formula	space group	system	theory	result
wurtzite BP(10-10) slab	-	BP termination above BP	r²SCAN	B surface-atom displacement along the outward normal, referenced to the slab center -0.33 Å; P surface-atom displacement along the outward normal, referenced to the slab center 0.01 Å
C6H12N2O6P2Zn2	P21/c	(001) surface, ending in Zn over O	r2SCAN+rVV10	Zn surface-atom displacement along the outward normal, referenced to the slab center -0.90 Å
CuAu-I In0.5Al0.5As(112) slab	-	As termination above InAl	r2SCAN+rVV10	As surface-atom displacement along the outward normal, referenced to the slab center 0.26 Å
ScRh3Ga2(0001) slab	#164	half a plane of Rh termination above Ga	r²SCAN	Rh surface-atom displacement along the outward normal, referenced to the slab center -0.31 Å